ScAlN2 in Pna21 was studied in Boltzmann equation in r2SCAN, where its fraction of the phonon thermal conductivity carried by interband tunneling at 300 K (r2SCAN BTE) equals 0.75 %, its κ_L,max/κ_L,min (r2SCAN, 300 K) equals 1.19, its r2SCAN phonon thermal conductivity κ_ph in the direction of poorest heat conduction at 300 K equals 36.27 W/(m K), its mean fractional phonon linewidth ⟨Γ/ω⟩ at T = 300 K from r²SCAN equals 0.5 % and its lattice thermal conductivity (κ_xx + κ_yy + κ_zz)/3 at 300 K (r2SCAN, BTE) equals 38.87 W/(m K).